Calculated properties

formula  space group  method  result
SnAu6Ag5  Immm, orthorhombic  r2SCAN  free-carrier plasma energy without interband screening 6.90 eV; smallest principal value of unscreened ħω_p 6.80 eV; localized surface plasmon resonance quality factor −ε1/ε2 at 633 nm 2.0; solar absorptance αs (opaque) 20 %; VLT (10 nm film) 40 %; width of the hyperbolic region 0.00 eV
ordered Sr0.25Ca0.75Al2  R3m, rhombohedral  r2SCAN  free-carrier plasma energy without interband screening 5.66 eV; smallest principal value of unscreened ħω_p 5.60 eV; lowest plasmon excitation energy 13.00 eV; localized surface plasmon resonance quality factor −ε1/ε2 at 633 nm 0.44; solar absorptance αs (opaque) 34 %; VLT (10 nm film) 29 %
AlLa2Ge3  Imm2, orthorhombic  r2SCAN  free-carrier plasma energy without interband screening 3.63 eV; smallest principal value of unscreened ħω_p 3.07 eV; lowest plasmon excitation energy 13.92 eV; localized surface plasmon resonance quality factor −ε1/ε2 at 633 nm 0.09; solar absorptance αs (opaque) 44 %; VLT (10 nm film) 32 %
ZnSrGe2  Cmcm, orthorhombic  r2SCAN  free-carrier plasma energy without interband screening 4.62 eV; smallest principal value of unscreened ħω_p 2.29 eV; lowest plasmon excitation energy 13.44 eV; solar absorptance αs (opaque) 42 %; VLT (10 nm film) 35 %; width of the hyperbolic region 0.33 eV
ZnAu5Y6  Cmmm, orthorhombic  r2SCAN  free-carrier plasma energy without interband screening 3.95 eV; smallest principal value of unscreened ħω_p 3.87 eV; lowest plasmon excitation energy 12.17 eV; localized surface plasmon resonance quality factor −ε1/ε2 at 633 nm 0.30; solar absorptance αs (opaque) 40 %; VLT (10 nm film) 45 %
C36 Zn2Nb  P6_3/mmc, hexagonal  r2SCAN  free-carrier plasma energy without interband screening 2.50 eV; lowest plasmon excitation energy 15.90 eV; localized surface plasmon resonance quality factor −ε1/ε2 at 633 nm 0.04; solar absorptance αs (opaque) 41 %; VLT (10 nm film) 23 %; width of the hyperbolic region 0.00 eV
Zn2RuLa2  C2/m, monoclinic  r2SCAN  free-carrier plasma energy without interband screening 2.73 eV; smallest principal value of unscreened ħω_p 2.32 eV; lowest plasmon excitation energy 12.31 eV; localized surface plasmon resonance quality factor −ε1/ε2 at 633 nm 0.11; solar absorptance αs (opaque) 40 %; VLT (10 nm film) 22 %
AuPd3Ta  C2/m, monoclinic  r2SCAN  free-carrier plasma energy without interband screening 3.29 eV; smallest principal value of unscreened ħω_p 2.42 eV; lowest plasmon excitation energy 10.02 eV; solar absorptance αs (opaque) 43 %; VLT (10 nm film) 16 %; width of the hyperbolic region 0.00 eV
Sc3AlN  Pm-3m  r2SCAN  free-carrier plasma energy without interband screening 3.10 eV; lowest plasmon excitation energy 0.70 eV; onset of interband transitions 1.02 eV; above-plasmon transparency window width 0.33 eV; solar absorptance αs (opaque) 53 %; VLT (10 nm film) 19 %
Co6Ti2C  Fm-3m, cubic  r2SCAN  free-carrier plasma energy without interband screening 2.22 eV; lowest plasmon excitation energy 10.66 eV; solar absorptance αs (opaque) 39 %; VLT (10 nm film) 8 %; mean interband ε″ (800–2500 nm) 32
Hf4SbAs2P  P-6m2, hexagonal  r2SCAN  free-carrier plasma energy without interband screening 2.67 eV; smallest principal value of unscreened ħω_p 1.96 eV; lowest plasmon excitation energy 19.08 eV; localized surface plasmon resonance quality factor −ε1/ε2 at 633 nm 0.27; solar absorptance αs (opaque) 44 %; VLT (10 nm film) 30 %
Ho2Te5  Cmcm, orthorhombic  r²SCAN+rVV10  free-carrier plasma energy without interband screening 5.68 eV; smallest principal value of unscreened ħω_p 0.14 eV; lowest plasmon excitation energy 2.31 eV; above-plasmon transparency window width 0.00 eV; solar absorptance αs (opaque) 45 %
ZnIr2Ca2Ge3  Cm, monoclinic  r2SCAN  free-carrier plasma energy without interband screening 4.13 eV; smallest principal value of unscreened ħω_p 3.10 eV; lowest plasmon excitation energy 16.28 eV; localized surface plasmon resonance quality factor −ε1/ε2 at 633 nm 0.32; solar absorptance αs (opaque) 44 %; VLT (10 nm film) 37 %
Al2Zn2Au4Ba3  P-3m1, trigonal  r2SCAN  free-carrier plasma energy without interband screening 3.76 eV; smallest principal value of unscreened ħω_p 2.43 eV; lowest plasmon excitation energy 7.92 eV; localized surface plasmon resonance quality factor −ε1/ε2 at 633 nm 0.51; solar absorptance αs (opaque) 38 %; VLT (10 nm film) 35 %
Ta3YC4  Cmmm, orthorhombic  r2SCAN  free-carrier plasma energy without interband screening 5.53 eV; smallest principal value of unscreened ħω_p 5.24 eV; lowest plasmon excitation energy 21.78 eV; solar absorptance αs (opaque) 46 %; VLT (10 nm film) 47 %; width of the hyperbolic region 0.00 eV
Pt2Mg2Ca  I4/mmm, tetragonal  r2SCAN  free-carrier plasma energy without interband screening 5.45 eV; smallest principal value of unscreened ħω_p 4.43 eV; lowest plasmon excitation energy 7.60 eV; solar absorptance αs (opaque) 41 %; VLT (10 nm film) 28 %; width of the hyperbolic region 0.00 eV
Au2Pt2Sr3Ge4  Immm, orthorhombic  r2SCAN  free-carrier plasma energy without interband screening 3.91 eV; smallest principal value of unscreened ħω_p 2.05 eV; lowest plasmon excitation energy 12.82 eV; localized surface plasmon resonance quality factor −ε1/ε2 at 633 nm 0.42; solar absorptance αs (opaque) 45 %; VLT (10 nm film) 41 %
Pd8AgGe2  Immm  r2SCAN  free-carrier plasma energy without interband screening 4.38 eV; smallest principal value of unscreened ħω_p 4.14 eV; localized surface plasmon resonance quality factor −ε1/ε2 at 633 nm 0.52; solar absorptance αs (opaque) 35 %; VLT (10 nm film) 26 %; width of the hyperbolic region 0.00 eV
ZnRuLa2  Amm2, orthorhombic  r2SCAN  free-carrier plasma energy without interband screening 3.31 eV; smallest principal value of unscreened ħω_p 2.56 eV; lowest plasmon excitation energy 11.19 eV; localized surface plasmon resonance quality factor −ε1/ε2 at 633 nm 0.11; solar absorptance αs (opaque) 40 %; VLT (10 nm film) 22 %
Zn7Cu2  P-31m, trigonal  r2SCAN  free-carrier plasma energy without interband screening 8.57 eV; lowest plasmon excitation energy 12.18 eV; localized surface plasmon resonance quality factor −ε1/ε2 at 633 nm 1.2; solar absorptance αs (opaque) 18 %; VLT (10 nm film) 16 %; width of the hyperbolic region 0.00 eV
Co4YSi6  I-42m, tetragonal  r2SCAN  free-carrier plasma energy without interband screening 2.64 eV; smallest principal value of unscreened ħω_p 1.56 eV; lowest plasmon excitation energy 19.63 eV; solar absorptance αs (opaque) 55 %; VLT (10 nm film) 24 %; width of the hyperbolic region 0.00 eV
Ir6TaTi5  Immm, orthorhombic  r2SCAN  free-carrier plasma energy without interband screening 3.65 eV; smallest principal value of unscreened ħω_p 3.50 eV; lowest plasmon excitation energy 13.42 eV; solar absorptance αs (opaque) 43 %; VLT (10 nm film) 13 %; width of the hyperbolic region 0.00 eV
BeCu12La  Fm-3c, cubic  r2SCAN  free-carrier plasma energy without interband screening 4.83 eV; lowest plasmon excitation energy 11.45 eV; localized surface plasmon resonance quality factor −ε1/ε2 at 633 nm 1.1; solar absorptance αs (opaque) 26 %; VLT (10 nm film) 30 %; mean interband ε″ (800–2500 nm) 49
Sn4Pt2Ni  C2/m, monoclinic  r2SCAN  free-carrier plasma energy without interband screening 5.33 eV; smallest principal value of unscreened ħω_p 4.35 eV; lowest plasmon excitation energy 15.09 eV; localized surface plasmon resonance quality factor −ε1/ε2 at 633 nm 0.30; solar absorptance αs (opaque) 34 %; VLT (10 nm film) 23 %